Y8As4Se3 [C2/m] was studied in r2SCAN+rVV10, where its energy above the convex hull equals 39 meV/atom, its E_coh per atom equals 5.49 eV per atom, its N(EF) equals 0.44 per eV per atom, its bare electronic specific heat coefficient γ equals 15.8 mJ/(mol K²) and its mass density equals 5.48 g/cc.

Within DFT (r2SCAN), Ca5CuAg4 [P4/mmm] is found to have an energy above the convex hull of 50 meV/atom, an E_coh per atom of 2.80 eV per atom, a N(EF) of 0.78 per eV per atom, a bare electronic specific heat coefficient γ of 18.4 mJ/(mol K²) and a mass density of 4.73 g/cc.

LiCe4OS6 [P63mc] was studied in DFT (r2SCAN), where its energy above the convex hull equals 0.0 meV/atom, its E_coh per atom equals 5.62 eV per atom, its N(EF) equals 1.07 per eV per atom, its bare electronic specific heat coefficient γ equals 30.4 mJ/(mol K²) and its mass density equals 5.13 g/cc.

CaAgSn3 [Cm] was studied in DFT (r2SCAN), where its energy above the convex hull equals 123 meV/atom, its E_coh per atom equals 3.16 eV per atom, its N(EF) equals 0.27 per eV per atom, its bare electronic specific heat coefficient γ equals 3.15 mJ/(mol K²), its mass density equals 6.12 g/cc and its SOC-corrected formation energy equals -0.216 eV per atom.

Within DFT (r2SCAN), Ca8Ag2Au [C2/m] is found to have an energy above the convex hull of 55 meV/atom, an E_coh per atom of 2.60 eV per atom, a N(EF) of 0.71 per eV per atom, a bare electronic specific heat coefficient γ of 18.3 mJ/(mol K²), a mass density of 3.23 g/cc and a SOC-corrected formation energy of -0.257 eV per atom.

Cu3MnSe4 [I-42m] was studied in DFT (r2SCAN), where its energy above the convex hull equals 42 meV/atom, its E_coh per atom equals 3.48 eV per atom, its N(EF) equals 0.68 per eV per atom, its bare electronic specific heat coefficient γ equals 12.80 mJ/(mol K²) and its mass density equals 5.54 g/cc.

SrCo2Ga2 [I4/mmm] was studied in DFT (r2SCAN), where its energy above the convex hull equals 204 meV/atom, its E_coh per atom equals 3.54 eV per atom, its N(EF) equals 0.09 per eV per atom, its bare electronic specific heat coefficient γ equals 1.05 mJ/(mol K²) and its mass density equals 6.23 g/cc.

Y2Cu2Zn [P4/mbm] was studied in DFT (r2SCAN), where its energy above the convex hull equals 51 meV/atom, its E_coh per atom equals 3.76 eV per atom, its N(EF) equals 0.86 per eV per atom, its bare electronic specific heat coefficient γ equals 10.15 mJ/(mol K²) and its mass density equals 6.15 g/cc.

Within r2SCAN+rVV10, RbAmSe4 [P4/nbm] is found to have an energy above the convex hull of 0.0 meV/atom, an E_coh per atom of 3.59 eV per atom, a N(EF) of 0.35 per eV per atom, a bare electronic specific heat coefficient γ of 4.98 mJ/(mol K²), a mass density of 6.27 g/cc and a SOC-corrected formation energy of -1.224 eV per atom.

Within DFT (r2SCAN), Ba12MgAg6 [Im-3] is found to have an energy above the convex hull of 9 meV/atom, an E_coh per atom of 2.45 eV per atom, a N(EF) of 1.00 per eV per atom, a bare electronic specific heat coefficient γ of 44.8 mJ/(mol K²) and a mass density of 4.54 g/cc.

Y2CuAl2 [C2/m] was studied in DFT (r2SCAN), where its energy above the convex hull equals 32 meV/atom, its E_coh per atom equals 4.31 eV per atom, its N(EF) equals 0.55 per eV per atom, its bare electronic specific heat coefficient γ equals 6.40 mJ/(mol K²) and its mass density equals 4.52 g/cc.

Mg5Pd6Cu [Immm] was studied in DFT (r2SCAN), where its energy above the convex hull equals 6 meV/atom, its E_coh per atom equals 3.72 eV per atom, its N(EF) equals 0.33 per eV per atom, its bare electronic specific heat coefficient γ equals 9.4 mJ/(mol K²) and its mass density equals 7.52 g/cc.

MgFe5 [F-43m] was studied in DFT (r2SCAN), where its energy above the convex hull equals 194 meV/atom, its E_coh per atom equals 3.98 eV per atom, its N(EF) equals 1.35 per eV per atom, its bare electronic specific heat coefficient γ equals 19.14 mJ/(mol K²) and its mass density equals 6.34 g/cc.

Within DFT (r2SCAN), TaNbRh2 [P4/mmm] is found to have an energy above the convex hull of 33 meV/atom, an E_coh per atom of 6.79 eV per atom, a N(EF) of 0.75 per eV per atom, a bare electronic specific heat coefficient γ of 7.12 mJ/(mol K²), a mass density of 12.75 g/cc and a SOC-corrected formation energy of -0.477 eV per atom.

Within DFT (r2SCAN), ScRhAl2 [Pnma] is found to have an energy above the convex hull of 48 meV/atom, an E_coh per atom of 5.03 eV per atom, a N(EF) of 0.33 per eV per atom, a bare electronic specific heat coefficient γ of 3.08 mJ/(mol K²) and a mass density of 4.93 g/cc.

CaLaAg2 [Fm-3m] was studied in DFT (r2SCAN), where its energy above the convex hull equals 0.0 meV/atom, its E_coh per atom equals 3.24 eV per atom, its N(EF) equals 0.79 per eV per atom, its bare electronic specific heat coefficient γ equals 7.44 mJ/(mol K²) and its mass density equals 6.22 g/cc.